## wurtzite AlP (space group P63mc), +1% biaxial strain in the (0001) plane
PET-OMat-S (machine-learned potential) results
energy relative to the unstrained cell: 2.456 meV/atom
mean in-plane stress, positive in tension: 1.846 GPa

## ordered GaAs<sub>0.25</sub>P<sub>0.75</sub> (space group P-43m), Ga<sub>i</sub> migration, ion charge: 3, path: the easiest
HSE06 on a learned potential's paths results
migration barrier: 0.82 eV

## orthorhombic Ba2GaMnTe5 (space group Cmc21)
r²SCAN+rVV10 results
elastic constant (C11): 61.1 GPa
elastic constant (C12): 19.6 GPa
elastic constant (C13): 24.3 GPa
elastic constant (C22): 34.7 GPa
elastic constant (C23): 20.5 GPa
elastic constant (C33): 45.0 GPa

## CaMg9Al3 (space group C2/m)
r²SCAN results
electrons outside the atoms per formula unit: 0.54